DFT results

When Co₆Zn₃SnPb₂ [Immm] is calculated with PBEsol+DMFT, the linear specific heat coefficient γ is 52.50 mJ/(mol K²). We ran PBEsol+DMFT on ScRuCo₂C [P4/mmm] (-1% equibiaxial strain in (001)) and found that its linear specific heat coefficient γ is 15.465 mJ/(mol K²).